Simulation summary

- C40H24S2 (space group P-1): r2SCAN+rVV10 B/G 2.71, longitudinal sound velocity 3.55 km/s, shear wave velocity 1.77 km/s, Debye-averaged speed of sound 1.98 km/s, Debye temperature T_D 274 K, κ_min 0.85 W/(m·K)
- La2Y3Ga4 (space group P21/c): DFT-r2SCAN (remark: metallic, and in good metals electrons carry most of the heat) B/G 1.73, longitudinal sound velocity 4.32 km/s, shear wave velocity 2.47 km/s, Debye-averaged speed of sound 2.74 km/s, Debye temperature T_D 273 K, κ_min 0.58 W/(m·K)
- NaTlAl2Cl8 (space group R-3): r2SCAN+rVV10 B/G 2.09, longitudinal sound velocity 3.13 km/s, shear wave velocity 1.69 km/s, Debye-averaged speed of sound 1.89 km/s, Debye temperature T_D 190 K, κ_min 0.41 W/(m·K)
- CaP5 (space group P21/m): DFT-r2SCAN (remark: metallic, and in good metals electrons carry most of the heat) B/G 1.50, longitudinal sound velocity 5.59 km/s, shear wave velocity 3.32 km/s, Debye-averaged speed of sound 3.68 km/s, Debye temperature T_D 399 K, κ_min 0.90 W/(m·K)
- Nb4W3 (space group R-3m): DFT-r2SCAN (remark: metallic, and in good metals electrons carry most of the heat) B/G 4.03, longitudinal sound velocity 4.90 km/s, shear wave velocity 2.11 km/s, Debye-averaged speed of sound 2.39 km/s, Debye temperature T_D 277 K, κ_min 0.77 W/(m·K)
- BaAgAu (space group P-6m2): DFT-r2SCAN (remark: metallic, and in good metals electrons carry most of the heat) B/G 2.50, longitudinal sound velocity 2.84 km/s, shear wave velocity 1.45 km/s, Debye-averaged speed of sound 1.62 km/s, Debye temperature T_D 157 K, κ_min 0.34 W/(m·K)
- chalcopyrite CdSnAs2: r2SCAN+rVV10 B/G 2.28, longitudinal sound velocity 4.02 km/s, shear wave velocity 2.12 km/s, Debye-averaged speed of sound 2.37 km/s, Debye temperature T_D 232 K, κ_min 0.50 W/(m·K); vs measured: transverse speed of sound = 2.06 km/s, Debye temperature = 234.4 K (T to 0 K)
- Fe5Cr(PO4)6 (space group R3): r2SCAN+U B/G 2.57, longitudinal sound velocity 8.24 km/s, shear wave velocity 4.17 km/s, Debye-averaged speed of sound 4.67 km/s, Debye temperature T_D 611 K, κ_min 1.8 W/(m·K)
- Ga2TaSbO8 (space group Cmmm): DFT-r2SCAN B/G 1.97, longitudinal sound velocity 7.07 km/s, shear wave velocity 3.89 km/s, Debye-averaged speed of sound 4.33 km/s, Debye temperature T_D 583 K, κ_min 1.7 W/(m·K)
- CrTi4S8 (space group C2/m): DFT-r2SCAN (remark: metallic, and in good metals electrons carry most of the heat) B/G 1.25, longitudinal sound velocity 5.94 km/s, shear wave velocity 3.70 km/s, Debye-averaged speed of sound 4.07 km/s, Debye temperature T_D 462 K, κ_min 1.1 W/(m·K)
- La2MgO2Se2 (space group P-4m2): DFT-r2SCAN B/G 1.82, longitudinal sound velocity 4.71 km/s, shear wave velocity 2.65 km/s, Debye-averaged speed of sound 2.95 km/s, Debye temperature T_D 314 K, κ_min 0.71 W/(m·K)
- CeCuSe2 (space group P2_1/c): DFT-r2SCAN B/G 1.88, longitudinal sound velocity 4.07 km/s, shear wave velocity 2.27 km/s, Debye-averaged speed of sound 2.53 km/s, Debye temperature T_D 265 K, κ_min 0.59 W/(m·K)
- ordered W0.875Mo0.125 (space group R-3m): DFT-r2SCAN (remark: metallic, and in good metals electrons carry most of the heat) B/G 2.03, longitudinal sound velocity 5.37 km/s, shear wave velocity 2.93 km/s, Debye-averaged speed of sound 3.27 km/s, Debye temperature T_D 387 K, κ_min 0.99 W/(m·K)
- Sc4GaTeSe2 (space group P2/m): DFT-r2SCAN (remark: metallic, and in good metals electrons carry most of the heat) B/G 1.74, longitudinal sound velocity 5.09 km/s, shear wave velocity 2.91 km/s, Debye-averaged speed of sound 3.23 km/s, Debye temperature T_D 343 K, κ_min 0.77 W/(m·K)
- Pr2Mn3Cu9P7 (space group P-6): DFT-r2SCAN (remark: metallic, and in good metals electrons carry most of the heat) B/G 1.95, longitudinal sound velocity 5.38 km/s, shear wave velocity 2.97 km/s, Debye-averaged speed of sound 3.31 km/s, Debye temperature T_D 403 K, κ_min 1.1 W/(m·K)
- AgScO2 (space group P6_3/mmc): DFT-r2SCAN B/G 3.46, longitudinal sound velocity 5.83 km/s, shear wave velocity 2.66 km/s, Debye-averaged speed of sound 3.00 km/s, Debye temperature T_D 373 K, κ_min 1.1 W/(m·K)